Ni9AuSn2 (space group #123), at the lattice parameters of Ni9InSn2 by PBEsol+DMFT => Sommerfeld constant 74.66 mJ/(mol K²)
TaPd5 (space group #10) by PBEsol+DMFT => Sommerfeld constant 6.648 mJ/(mol K²)
ZrNbSb (space group #139) by PBEsol+DMFT => Sommerfeld constant 4.098 mJ/(mol K²)
MoPt2Ag (space group #123) by PBEsol+DMFT => Sommerfeld constant 6.304 mJ/(mol K²)
MnCo3Pd (space group #44), -2.4% (010) biaxial strain by PBEsol+DMFT => Sommerfeld constant 54.75 mJ/(mol K²)
A15 niobium-tin (Nb3Sn), -2% (110) biaxial strain by PBEsol+DMFT => Sommerfeld constant 14.284 mJ/(mol K²); vs lab value: unstrained Nb3Sn (A15, Pm-3n): Sommerfeld coefficient 54.8 mJ/(mol K²)
TiMo5 (space group Cmmm) by PBEsol+DMFT => Sommerfeld constant 6.864 mJ/(mol K²)
VWFe4 (space group F-43m) by PBEsol+DMFT => Sommerfeld constant 64.44 mJ/(mol K²)
Fe2S3N (space group #9) by PBEsol+DMFT => Sommerfeld constant 16.740 mJ/(mol K²)
ZrGa2-type TiAl2, +6.75% [100]/[001] shear strain by PBEsol+DMFT => Sommerfeld constant 3.297 mJ/(mol K²)
Ti2NbAl3 (space group #164), (11-20) face, 4.5 Å slab by PBEsol+DMFT => Sommerfeld constant 21.684 mJ/(mol K²)
VCo3Al2 (space group P4/mmm) by PBEsol+DMFT => Sommerfeld constant 33.768 mJ/(mol K²)
Hf2Ir2Co2GaAl (space group P-4m2), -2.4% biaxial strain in the (001) plane by PBEsol+DMFT => Sommerfeld constant 26.056 mJ/(mol K²)
Pd7Pb (space group #225) by PBEsol+DMFT => Sommerfeld constant 18.616 mJ/(mol K²)
SrRu2P2 (space group #69) by PBEsol+DMFT => Sommerfeld constant 4.095 mJ/(mol K²)
ZrRhPdAu (space group #47) by PBEsol+DMFT => Sommerfeld constant 1.732 mJ/(mol K²)
CoNi2MgC (space group #123) by PBEsol+DMFT => Sommerfeld constant 11.220 mJ/(mol K²)
Sc3Zr2TiCo6 (space group #65), -1.2% (001) biaxial strain by PBEsol+DMFT => Sommerfeld constant 48.54 mJ/(mol K²)
C4H12Br4CuN2 (space group C2/c), at 3 GPa by PBEsol+DMFT => Sommerfeld constant 34.45 mJ/(mol K²)
Co6AgIrAl8 (space group #221) by PBEsol+DMFT => Sommerfeld constant 28.16 mJ/(mol K²)
VNb (space group #65), at the lattice parameters of TaNb by PBEsol+DMFT => Sommerfeld constant 15.996 mJ/(mol K²); vs lab value: unstrained Nb0.5V0.5 (alloy, Im-3m): Sommerfeld coefficient 8.16 mJ/(mol K²)
Ti3TaCoAl5 (space group #99), (110) face, 4.0 Å slab by PBEsol+DMFT => Sommerfeld constant 72.41 mJ/(mol K²)
ScNiPdIn (space group #216) by PBEsol+DMFT => Sommerfeld constant 6.180 mJ/(mol K²)
TiHfW2N4 (space group Pmm2) by PBEsol+DMFT => Sommerfeld constant 10.488 mJ/(mol K²)